Compound	Symmetry	Method	Result
LiHfNO	Pmmn	r²SCAN	cell volume 84.61 Å³; number of formula units Z 2
LaPdSi	I41md	r²SCAN	conventional cell volume 269.0 Å³; number of atoms in the cell 12